DFT results

Ru3GaGe2 in P6/mmm, P6/mmm order with 60% unlike pairs / PBEsol+DMFT / largest local d moment surviving at long times in the paramagnet 0.277 μ_B / maximum instantaneous local moment of a d shell 1.501 μ_B / quasiparticle mass enhancement 1/Z 1.335